{"formula": "monoclinic PdGeSeS2", "sg": "C2/m, #12", "case": "V_{Se}, in the growth that favours it most", "xc": "r2SCAN+rVV10 with HSE06 band edges", "remark": "further charges may be stable", "defect formation energy E^f for a mid-gap Fermi level [eV]": 1.58}
{"formula": "NH4CsF2", "sg": "Pnma", "case": "interstitial H, in equilibrium with the phases into which the crystal would decompose", "xc": "r2SCAN with HSE06 band edges", "defect formation energy E^f for a mid-gap Fermi level [eV]": -0.13}
{"formula": "monoclinic Ba2GeO4", "sg": "P21/c, #14", "case": "O_{i}, in the growth that favours it most", "xc": "r2SCAN with HSE06 band edges", "defect formation energy E^f for a mid-gap Fermi level [eV]": 1.56}
{"formula": "Cd2ZnSe3", "sg": "Imm2", "case": "Se vacancy, site 2b at 0 0.5 0.72, in the growth that favours it most", "xc": "r2SCAN+rVV10 with HSE06 band edges", "defect formation energy E^f for a mid-gap Fermi level [eV]": 1.50}
{"formula": "monoclinic Zn4Cu2Sr9O14", "sg": "C2/m, #12", "case": "V_{Cu}, in the growth that favours it most", "xc": "r2SCAN with HSE06 band edges", "defect formation energy E^f for a mid-gap Fermi level [eV]": 1.24}
{"formula": "SrBe3O4", "sg": "P-62c", "case": "Cl on O's site, site 2d at 2/3 1/3 0.25, in the growth that favours it most", "xc": "r2SCAN with HSE06 band edges", "defect formation energy E^f for a mid-gap Fermi level [eV]": 1.25}
{"formula": "smirnite (Bi2O5Te)", "case": "Te_{Bi}, site 4c at 0.12 0.25 0, in the growth that favours it most", "xc": "r2SCAN+rVV10 with HSE06 band edges", "remark": "further charges may be stable", "defect formation energy E^f for a mid-gap Fermi level [eV]": -0.40}
{"formula": "Si2ON2", "sg": "Cmc21", "case": "Si on N's site, in the growth that favours it most", "xc": "r2SCAN with HSE06 band edges", "remark": "further charges may be stable", "defect formation energy E^f for a mid-gap Fermi level [eV]": 4.90}
{"formula": "α-AgMgSb", "case": "Ag_{Mg}, in the growth that favours it most", "xc": "r2SCAN with HSE06 band edges", "defect formation energy E^f for a mid-gap Fermi level [eV]": 0.21}
{"formula": "tetragonal AlAg2BSe4", "sg": "I-4, #82", "case": "H_{i}, in the growth that favours it most", "xc": "r2SCAN with HSE06 band edges", "defect formation energy E^f for a mid-gap Fermi level [eV]": 1.34}
{"formula": "monoclinic HfAgCsTe3", "sg": "P21/m, #11", "case": "Ba_{Cs}, in the growth that favours it most", "xc": "r2SCAN+rVV10 with HSE06 band edges", "defect formation energy E^f for a mid-gap Fermi level [eV]": 0.84}
{"formula": "cubic ZrBaO3", "sg": "Pm-3m, #221", "case": "O_{i}, in the growth that favours it most", "xc": "r2SCAN with HSE06 band edges", "remark": "further charges may be stable", "defect formation energy E^f for a mid-gap Fermi level [eV]": 2.08}